DFT results

When ZnLa3 (Immm) is calculated with r2SCAN, the reflectance at 450 nm is 67 %, the reflectance at 550 nm is 68 %, the reflectance at 633 nm is 68 % and the reflectance at 650 nm is 68 %.
When cubic Ir(100) on tetragonal NbAs(001) is calculated with r²SCAN+rVV10, the shortest nearest-neighbour distance across the interface is 2.43 Å.
We ran r2SCAN on NbHf3C2N2 (R-3m) and found that its Fermi-level density of states g(EF) in the presence of SOC is 0.28 per eV per atom and its SOC-corrected cohesive energy is 7.56 eV per atom.
We ran r2SCAN on Ag4Li9 (Fmm2) and found that its volume is 16.9 A^3/atom.
We ran r²SCAN+U on Sr2CoTaO6 (Fm-3m) and found that its calculated min. direct gap is 2.60 eV, its calculated band gap including spin-orbit coupling is 2.57 eV and its calculated lowest direct bandgap including spin-orbit interaction is 2.57 eV.
When Mo2WTe4Se2 (P3m1) is calculated with HSE06, the calculated band-gap energy is 0.48 eV.
We ran r²SCAN+rVV10 shifted to the HSE06 gap on InMgTbCl6 (P-31c) (remark: 4f levels left out) and found that its direct absorption onset at α = 1 μm⁻¹ is 4.64 eV, its calculated absorption onset energy minus bandgap is 0.17 eV, its direct absorption onset at α = 10 μm⁻¹ is 4.77 eV, its α at 589 nm (direct transitions only) is 0.00 per μm and its ideal solar conversion efficiency of a 0.5 micron thick PV cell without phonon-assisted absorption is 0.0 %.
When MoCaO3 (C2/c) is calculated with r²SCAN+U, the paramagnetic Curie temperature θp is -127 K.